| Compound | Space group | Theory | Result |
|---|---|---|---|
| zinc-blende BeSe | F-43m | PET-OMat-S (machine-learned potential) | unit-cell volume 139.0 Å³; number of atoms in the cell 8 |
| trigonal Mg$_3$Be$_2$SiON$_4$ | P3m1 | DFT-r2SCAN | cell volume V 89.65 Å³; number of formula units Z 1 |
| K2GaYO4 | P2/m | HISS+SOC | cell volume V 111.2 Å³; number of formula units Z 1 |
| monoclinic BiInHf$_2$O$_8$ | P2 | DFT-r2SCAN | unit cell volume 152.3 Å³; number of atoms in the cell 12; volume per atom 12.69 Å³ |
| hexagonal NbAg | P$\bar{6}$m2 | DFT-PBEsol | unit cell volume 33.99 Å³; number of atoms in the cell 2; volume per atom 17.00 Å³ |
| hexagonal HfSe | P$\bar{6}$m2 | r2SCAN+rVV10 | cell volume V (Z = 1) 38.26 Å³; volume per atom 19.13 Å³ |
| Mg15Hf48MnN16 | Fmm2 | DFT-r2SCAN | conventional cell volume (Z = 4) 5654 Å³ |
| Na2CaCl4 | C2/m | DFT-HSE06 | volume of the unit cell 370.6 Å³; number of atoms in the cell 14; volume per atom 26.47 Å³ |
| LiNbOsPb | F-43m | mBEEF | unit cell volume (16 atoms) 256.7 Å³ |
| trigonal TaSi$_2$C$_3$ | P3m1 | PET-OMAD-S (machine-learned potential) | unit-cell volume (Z = 1) 69.56 Å³ |
| phenacite-type Ge$_3$N$_4$ | - | DFT (LDA) | conventional cell volume (Z = 2) 174.4 Å³ |
| orthorhombic WS$_5$ | Cmcm | rev-vdW-DF2 | conventional cell volume (24 atoms) 489.1 Å³ |
| TiNb3C2P2 | P3m1 | DFT-PBEsol | unit cell volume 104.3 Å³; number of formula units Z 1 |
| trigonal NaCuMnTe$_2$ | P3m1 | DFT-HSE06 | volume of the unit cell (Z = 1) 131.8 Å³ |
| hexagonal ScAl$_2$B$_6$ | P6/mmm | DFT-PBEsol | volume of the unit cell (9 atoms) 79.68 Å³ |
| hexagonal BaGa$_4$O$_7$ | P6$_3$/m | HISS | volume of the unit cell 301.5 Å³; number of formula units Z 2 |